Simulation summary

## Nb2Mo2N3 in I4/mmm
r2SCAN results
net moment m per formula unit: 0.00 μ_B

## CoFe3In3SnO12 in R3
r2SCAN+U results
total magnetic moment: 2.0 μB per formula unit

## Rh₂CoSn in I4/mmm
r2SCAN results
total magnetic moment: 2.8 μB per formula unit

## BeInAsTe in Pmn2₁
r2SCAN+rVV10 results
total magnetic moment per formula unit: 0.00 μB

## IrMn in P4/mmm
LDA results
remark: doubtful; other calculations of this phase find no net moment
net magnetic moment: 0.77 μB per formula unit

## IrSbTe in P2₁3
HSE06 results
total spin moment: 0.00 μB per formula unit

## Y₂Zn₂O₅ in R-3m
r2SCAN results
net moment per formula unit: 0.00 μB

## CrTiCN in Cm
PBE results
total spin moment: 0.00 μB per formula unit